First-principles data

SnLa3Na3S8 in R-3m, #166 by r2SCAN+rVV10 → Sn–S nearest-neighbor distance 2.61 Å, La–S nearest-neighbor distance 2.85 Å, Na–S nearest-neighbor distance 2.90 Å
PdSr4 in Pm-3m, #221 by r²SCAN → Sr–Pd nearest-neighbor distance 3.05 Å, nearest-neighbour Sr–Sr distance 4.32 Å